Calculations on Cu1 Ni3 Se4 [P4̄m2, no. 115] with DFT-r2SCAN yield a nearest neighbours (Ni–Se) of 2.29 Å and a nearest neighbours (Cu–Se) of 2.37 Å.